{"formula": "FGa7HN7O4Zn4", "sg": "Pmn21, orthorhombic", "case": "(010) facet", "xc": "HSE06, as a correction to r2SCAN+rVV10", "surface ionisation energy calculated with HSE06 [eV]": 8.03, "E_vac − E_CBM (HSE06, most stable face) [eV]": 5.57}